Zr4Ta4Ag3Au (I4mm) by HSE06 → cell volume V 461.4 Å³, number of atoms in the cell 24
Co1 F4 Tl1 (C2/c) by r2SCAN+U → cell volume V (24 atoms) 349.4 Å³
GeSiAs2 (R3m) by r2SCAN+rVV10 → cell volume V (hexagonal axes) 282.1 Å³, number of atoms in the cell 12, volume per atom 23.51 Å³
Ta2VNbO10 (Amm2) by PET-OMat-S (machine-learned potential) → cell volume V 474.9 Å³, number of atoms in the cell 28, volume per atom 16.96 Å³
Al1 Co4 Fe2 In1 (P4/nmm) by r²SCAN → cell volume V 195.3 Å³, number of formula units Z 2
V1 W8 (I4/mmm) by r²SCAN → cell volume V (18 atoms) 281.2 Å³
Au3 Ca2 O6 Ru1 (C2/m) by PBEsol (remark: doubtful) → cell volume V (24 atoms) 348.7 Å³
AlB5As6 (Pm) by PBEsol → cell volume V (12 atoms) 180.8 Å³
chalcopyrite silver indium diselenide by r²SCAN → cell volume V (Z = 4) 449.1 Å³, volume per atom 28.07 Å³
Ir3 Si5 Zr2 (Ibam) by r²SCAN → cell volume V 627.2 Å³, number of atoms in the cell 40
As2 Au2 La1 Na1 (Pnnm) by r2SCAN+rVV10 → cell volume V 272.3 Å³, number of formula units Z 2
Au2 In3 Sc2 (C2/m) by PET-MAD-S 1.6 (machine-learned potential) → cell volume V 305.3 Å³, number of atoms in the cell 14
alpha-lithium metaaluminate (R-3m) by r²SCAN → cell volume V (hexagonal axes, 12 atoms) 95.88 Å³, volume per atom 7.990 Å³
O48 Ti20 V3 (Cm) by r2SCAN+U → cell volume V (Z = 2) 1498 Å³
Co2 Mn2 Ni1 Sn1 (P-3m1) by PBE → cell volume V 79.14 Å³, number of atoms in the cell 6
Ti1 Zn3 (P63/mmc) by PBEsol → cell volume V (8 atoms) 113.3 Å³
Al1 B5 N6 (R3) by r²SCAN → cell volume V (hexagonal axes, 36 atoms) 237.7 Å³
Ca1 Ga3 Ni1 Y1 (P-4m2) by r²SCAN → cell volume V 244.3 Å³, number of formula units Z 2
Ba3Hf2O7 (I4/mmm) by r²SCAN → cell volume V (Z = 2) 377.0 Å³, volume per atom 15.71 Å³
NaScPBr (R3m) by PBE → cell volume V (hexagonal axes, 12 atoms) 286.1 Å³, volume per atom 23.84 Å³
Ag1 Ga1 Ti1 (Amm2) by HSE06 → cell volume V 98.31 Å³, number of formula units Z 2
Ni1 Zn4 Zr5 (P4/mmm) by r2SCAN+rVV10 → cell volume V 177.5 Å³, number of atoms in the cell 10
Bi2 Sr2 Zn1 (Ibam) by PBE → cell volume V (Z = 4) 688.3 Å³
Co5 Os3 (Cmmm) by r²SCAN → cell volume V 191.5 Å³, number of atoms in the cell 16
H1 I2 Na1 (I4/mcm) by PBEsol → cell volume V (16 atoms) 457.4 Å³, volume per atom 28.59 Å³
Ge11 Pb5 (P3m1) by PBEsol → cell volume V (16 atoms) 447.6 Å³
rock-salt europium monosulfide by r²SCAN → cell volume V (8 atoms) 202.6 Å³
Fe1 Ga1 Hf1 Ir1 (F-43m) by HSE06 → cell volume V (16 atoms) 231.9 Å³
Ca1 Mg1 Se2 (R3m) by PET-MAD-S 1.6 (machine-learned potential) → cell volume V (hexagonal axes, Z = 3) 280.8 Å³
Ag4 Sc1 (I4/m) by r²SCAN → cell volume V (10 atoms) 177.3 Å³
C1 Ge3 Si2 (Imm2) by LAK → cell volume V (12 atoms) 223.4 Å³
Y3IrPt2In2Sn (Amm2) by r²SCAN → cell volume V 387.4 Å³, number of formula units Z 2